DFT results

[DFT-PBEsol] AlGa3N4 in P1 (remark: doubtful: it relaxed to a cell whose proportions differ from the given one's by over 8%): volume of the conventional unit cell = 89.10 Å³, number of formula units Z = 1
[DFT-PBEsol] CaMgY4O8 in Amm2, no. 38: volume of the unit cell = 376.2 Å³, number of formula units Z = 2, volume per atom = 13.43 Å³
[DFT-PBE] SrMgPt6O8 in Pm-3: unit cell volume (Z = 1) = 199.5 Å³
[r²SCAN+rVV10] RbHf2Zr2N5 in R-3m, no. 166: unit cell volume (hexagonal axes, Z = 3) = 401.1 Å³, volume per atom = 13.37 Å³
[DFT-PBEsol] Ba2ZrSnO6 in Fm-3m, no. 225: unit cell volume (Z = 4) = 572.0 Å³
[DFT-r2SCAN] Ni2Pd8Ag in C2/m: unit-cell volume = 319.9 Å³, number of atoms in the cell = 22
[DFT-r2SCAN] Ti3RuGa2Ge3 in P21/c, no. 14: unit cell volume = 578.5 Å³, number of atoms in the cell = 36
[DFT-PBEsol] ScTiCo2 in P4/mmm, no. 123: volume of the unit cell = 54.56 Å³, number of formula units Z = 1